Computed values

We ran MACE-MPA-0 (machine-learned potential) on BaSiO₂S (P4/mmm, no. 123) and found that its conventional cell volume (Z = 1) is 75.34 Å³ and its volume per atom is 15.07 Å³.
We ran GGA-PBE on Cd₄S₃Se (C2/m, no. 12) and found that its conventional cell volume is 344.4 Å³ and its number of formula units Z is 2.
We ran MACE-MPA-0 (machine-learned potential) on Mo9PtNiCu (P4mm) and found that its conventional cell volume (Z = 1) is 179.1 Å³ and its volume per atom is 14.92 Å³.
When NiKSbO₄ (Cm, no. 8) is calculated with r²SCAN+U, the conventional cell volume (Z = 2) is 202.2 Å³ and the volume per atom is 14.44 Å³.
When Nb₄Ti₄Pb₃Ba₄O₂₄ (P-43m, no. 215) is calculated with r²SCAN, the conventional cell volume is 514.0 Å³ and the number of formula units Z is 1.
When Ba2PtZn (R3m) is calculated with r²SCAN+rVV10, the conventional cell volume (hexagonal axes) is 440.2 Å³ and the number of formula units Z is 3.
We ran EAM (force field) on PtCo₇ (Fm-3m, no. 225) and found that its conventional cell volume is 366.8 Å³ and its number of formula units Z is 4.
We ran GGA-PBEsol on Bi₃NiCo₂La₉ (P-3m1, no. 164) and found that its conventional cell volume is 438.6 Å³ and its number of atoms in the cell is 15.
When BiSnIn₂Cu (P3m1, no. 156) is calculated with SG4, the conventional cell volume is 124.3 Å³ and the number of formula units Z is 1.
We ran r²SCAN on Mo₂TaNb (Cmmm, no. 65) and found that its conventional cell volume is 133.4 Å³ and its number of formula units Z is 2.
We ran GGA-PBEsol on Lu₂Sr₂O₅ (P4/mmm, no. 123) and found that its conventional cell volume is 141.7 Å³, its number of formula units Z is 1 and its volume per atom is 15.75 Å³.
When LiTiO₅As (Pnma, no. 62) is calculated with r²SCAN+rVV10, the conventional cell volume (Z = 4) is 364.5 Å³.
When ordered Si₀.₅Ge₂.₅N₄ (R-3m, no. 166) is calculated with PET-OMAD-S (machine-learned potential), the conventional cell volume (hexagonal axes, 42 atoms) is 404.8 Å³.
When TiPt2Se3Te3 (P3m1) is calculated with HSE06+D3(BJ), the conventional cell volume is 195.1 Å³ and the number of formula units Z is 1.
We ran GGA-PBEsol on ordered Si₀.₅Ge₀.₅ (R-3m, no. 166) and found that its conventional cell volume (hexagonal axes, 12 atoms) is 255.6 Å³.
We ran r²SCAN on ordered ZrTaSi₀.₂₅Ge₀.₇₅ (I4mm, no. 107) and found that its conventional cell volume is 444.8 Å³ and its number of atoms in the cell is 24.